First-principles data

Q: What does DFT (PBEsol) give for Cu$_{2}$TlAlOSe$_{3}$ in P1?
A: The conventional cell volume (8 atoms) is 159.9 Å³.

Task: estimate the r2SCAN meta-GGA result for Ir2ZnGa in P4/mmm.
Answer: unit cell volume (Z = 1) 54.48 Å³ and volume per atom 13.62 Å³

Q: What does PET-MAD-S 1.6 (machine-learned potential) give for Cd$_{2}$SeTe in R$\bar{3}$m?
A: The unit cell volume (hexagonal axes) is 306.4 Å³, the number of formula units Z is 3 and the volume per atom is 25.53 Å³.

Q: What does SevenNet-l3i5 (machine-learned potential) give for InSb in P63/mmc?
A: The unit cell volume (4 atoms) is 118.3 Å³.

Q: What does DFT (PBEsol) give for BaPt2Cu3 in P6/mmm?
A: The unit cell volume is 104.0 Å³ and the number of atoms in the cell is 6.

Q: What does DFT (PBEsol) give for CdSbTe$_{2}$Cl in C2/m?
A: The conventional cell volume is 605.1 Å³ and the number of atoms in the cell is 20.

Q: What does PET-OMat-S (machine-learned potential) give for AuLiI$_{2}$ in R3m?
A: The volume of the unit cell (hexagonal axes, Z = 3) is 407.8 Å³ and the volume per atom is 33.99 Å³.

Q: What does DFT (PBEsol) give for Cs$_{3}$Br$_{2}$Cl in Cmcm?
A: The unit cell volume is 1068 Å³ and the number of atoms in the cell is 24.

Q: What does r2SCAN+U give for Li$_{2}$VIO$_{7}$ in P$\bar{1}$?
A: The volume of the conventional unit cell (Z = 2) is 240.9 Å³.

Task: estimate the r2SCAN meta-GGA result for HfTiZr2S8 in C2/m.
Answer: volume of the unit cell 542.4 Å³ and number of formula units Z 2

Q: What does r2SCAN+U give for LiCr$_{2}$TiO$_{6}$ in P1?
A: The unit-cell volume (Z = 1) is 96.40 Å³.

Task: estimate the r2SCAN+rVV10 result for InSnAs in P$\bar{3}$m1.
Answer: conventional cell volume 184.7 Å³ and number of atoms in the cell 6

Q: What does r2SCAN meta-GGA give for Fe3Pd6Al in P21/m?
A: The unit cell volume is 282.6 Å³, the number of atoms in the cell is 20 and the volume per atom is 14.13 Å³.

Task: estimate the r2SCAN meta-GGA result for YbCo$_{2}$Ge$_{2}$ in I4/mmm.
Answer: unit cell volume 154.9 Å³, number of formula units Z 2 and volume per atom 15.49 Å³

Q: What does r2SCAN-L give for La$_{2}$NiP$_{2}$ in I4/mmm?
A: The unit cell volume is 246.7 Å³, the number of atoms in the cell is 10 and the volume per atom is 24.67 Å³.

Task: estimate the PET-OMAD-S (machine-learned potential) result for Ca$_{3}$MgSe$_{4}$ in P$\bar{4}$3m.
Answer: unit-cell volume (Z = 1) 257.8 Å³

Q: What does r2SCAN+rVV10 give for BaHgCdBr$_{6}$ in P312?
A: The unit cell volume is 306.2 Å³, the number of atoms in the cell is 9 and the volume per atom is 34.02 Å³.

Q: What does revPBE give for Al$_{2}$AsSb in P$\bar{4}$m2?
A: The unit cell volume is 108.9 Å³ and the number of formula units Z is 1.

Q: What does SevenNet-0+D3(BJ) (machine-learned potential) give for ordered Zr$_{0.5}$Ti$_{0.5}$O$_{2}$ in Cmmm?
A: The unit cell volume (12 atoms) is 141.9 Å³.

Q: What does DFT (PBEsol) give for Y$_{2}$Co$_{3}$Rh in R$\bar{3}$m (remark: not the ground state)?
A: The cell volume (hexagonal axes) is 274.4 Å³, the number of formula units Z is 3 and the volume per atom is 15.25 Å³.

Q: What does r2SCAN+rVV10 give for Ag$_{2}$HgSnSe$_{2}$S$_{2}$ in Pc?
A: The cell volume V is 414.7 Å³ and the number of atoms in the cell is 16.

Q: What does r2SCAN meta-GGA give for Sc3Ga2AlN6 in Cm?
A: The unit cell volume is 295.8 Å³ and the number of formula units Z is 2.

Q: What does DFT-LDA give for VTaCSe$_{2}$ in P3m1?
A: The unit cell volume is 76.83 Å³, the number of formula units Z is 1 and the volume per atom is 15.37 Å³.

Task: estimate the HSE03 result for Cu$_{2}$HgSiSTeSe$_{2}$ in Cm.
Answer: unit cell volume (16 atoms) 371.8 Å³

Q: What does r2SCAN+U give for K$_{2}$Ba$_{2}$Cu$_{5}$Ti$_{5}$F$_{36}$ in P$\bar{1}$?
A: The unit cell volume (Z = 1) is 861.0 Å³.

Q: What does r2SCAN meta-GGA give for MoON in P2$_{1}$/m?
A: The volume of the conventional unit cell is 75.36 Å³ and the number of atoms in the cell is 6.

Task: estimate the r2SCAN meta-GGA result for Cu2Sb-type MnAlGe (remark: doubtful).
Answer: unit cell volume (6 atoms) 89.01 Å³

Q: What does DFT-LDA give for TiPdGe in P6$_{3}$/mmc?
A: The conventional cell volume is 88.07 Å³ and the number of formula units Z is 2.

Q: What does PET-OMat-S (machine-learned potential) give for rock-salt GeSe in Fm-3m?
A: The unit cell volume is 182.3 Å³ and the number of formula units Z is 4.

Q: What does r2SCAN meta-GGA give for Sr2ZnAl in R3m?
A: The unit cell volume (hexagonal axes, Z = 3) is 429.5 Å³ and the volume per atom is 35.79 Å³.

Q: What does HSE06 hybrid DFT give for cubic CaSiO3 perovskite in Pm-3m?
A: The unit-cell volume is 45.40 Å³ and the number of formula units Z is 1.

Q: What does DFT (PBEsol) give for CoPt$_{2}$ in I4/mmm?
A: The cell volume V (6 atoms) is 81.79 Å³ and the volume per atom is 13.63 Å³.